Simulation summary

TiMoB3 in Cmcm
functional: r2SCAN
unit cell volume: 184.2 Å³
number of formula units Z: 4

Rh₅Ni in Cmmm
functional: BEEF-vdW
unit cell volume (Z = 2): 165.8 Å³

Mg₂NbZn₃ in P4/mmm
functional: AM05
unit cell volume: 98.19 Å³
number of formula units Z: 1
volume per atom: 16.36 Å³

MgZr₈ in Cmcm
functional: PBEsol
unit-cell volume (36 atoms): 801.4 Å³

Y₂CuAl₃ in Cm
functional: r2SCAN
volume of the unit cell (Z = 2): 243.3 Å³

Ga₄Al₂AsSb₅ in C2
functional: PET-OMAD-S (machine-learned potential)
cell volume V: 663.2 Å³
number of atoms in the cell: 24

Cs₂Rb₂WSeO₆ in P3
functional: PET-OMat-S+D3(BJ) (machine-learned potential)
conventional cell volume: 299.5 Å³
number of atoms in the cell: 12

Sc₂AgCuCl₈ in P-4
functional: PBE
unit cell volume (Z = 1): 376.3 Å³
volume per atom: 31.36 Å³

TiPt₆Zn in P4/mmm
functional: r2SCAN
cell volume (8 atoms): 119.4 Å³

AgCl in P4/nmm
functional: r²SCAN+rVV10
cell volume: 81.44 Å³
number of formula units Z: 2

rock salt sodium iodide
functional: PBE+D3
unit cell volume: 262.9 Å³
number of formula units Z: 4

ZrMoSi₂ in Pmm2
functional: LDA
conventional cell volume (Z = 1): 63.39 Å³
volume per atom: 15.85 Å³

SrCu₂SiS₃Se in P1
functional: r2SCAN
cell volume: 170.6 Å³
number of atoms in the cell: 8

Hf₅TiC₂N₄ in P-3m1
functional: PBE
unit cell volume: 141.1 Å³
number of formula units Z: 1
volume per atom: 11.76 Å³

MgCdSSe in R3m
functional: PBEsol
conventional cell volume (hexagonal axes, 24 atoms): 607.6 Å³
volume per atom: 25.32 Å³

dichromium carbide (Cr₂C) in Pnnm
functional: PET-OMat-S (machine-learned potential)
volume of the unit cell: 58.91 Å³
number of atoms in the cell: 6
volume per atom: 9.818 Å³

Pb₃CdSnS₅ in R3m
functional: PBEsol
volume of the conventional unit cell (hexagonal axes): 720.3 Å³
number of atoms in the cell: 30

vanadium diantimonide (VSb₂) in Pnnm
functional: r2SCAN
cell volume: 144.1 Å³
number of formula units Z: 2

Th₂CoOsSi₂ in Imm2
functional: r2SCAN
conventional cell volume (Z = 2): 241.9 Å³

MgTa₂S₄ in Pnnm
functional: r2SCAN
unit cell volume: 250.2 Å³
number of formula units Z: 2

PtPdSi2 in Pmn21
functional: PET-MAD-S 1.6 (machine-learned potential)
cell volume V (Z = 2): 119.3 Å³

calcium titanosilicate (CaTiSiO₅) in C2/c
functional: r2SCAN
unit cell volume (32 atoms): 367.7 Å³

Al₂Sn₂Se₃S in Fmm2
functional: PET-OMat-S (machine-learned potential)
cell volume: 844.2 Å³
number of formula units Z: 4
volume per atom: 26.38 Å³

chalcopyrite magnesium silicon arsenide
functional: r2SCAN
conventional cell volume: 373.9 Å³
number of atoms in the cell: 16

LiMg₈Cu₈Sn₄Ge₄ in F-43m
functional: r²SCAN+rVV10
unit cell volume: 1760 Å³
number of atoms in the cell: 100

β-Y2Si2O7 in C2/m
functional: rev-vdW-DF2
cell volume: 288.7 Å³
number of formula units Z: 2

RhNi3Zn4 in P4/mmm
functional: HSE06
unit-cell volume: 97.89 Å³
number of formula units Z: 1

PrRu₂Al₁₀ in Cmcm
functional: r2SCAN
unit cell volume (52 atoms): 853.3 Å³

metallic silver (Ag)
functional: BLYP
unit-cell volume (4 atoms): 77.08 Å³
volume per atom: 19.27 Å³

WTi3Si2Ge2 in Pm
functional: PBEsol
conventional cell volume (8 atoms): 120.3 Å³

Pd₄Sb₄TeSe₃ in R3
functional: r2SCAN
unit cell volume (hexagonal axes, 36 atoms): 804.8 Å³

MnPaF₆ in R-3
functional: r²SCAN+U
unit cell volume (hexagonal axes, Z = 3): 457.4 Å³